compound	symmetry	functional	remark	result
chromium molybdenum nitride CrMoN<sub>2</sub>	No. 25	DFT (PBE)	-	cell volume (4 atoms) 36.73 Å³
β-Si3N4	P63/m	DFT (LDA)	-	cell volume V 143.8 Å³; number of formula units Z 2
MnFeCoSn	Pmmm	DFT (r2SCAN)	doubtful	unit cell volume 57.13 Å³; number of formula units Z 1; volume per atom 14.28 Å³
gadolinium scandium tungsten oxide GdScWO<sub>6</sub>	No. 150	r²SCAN+U	-	volume of the conventional unit cell 342.9 Å³; number of atoms in the cell 27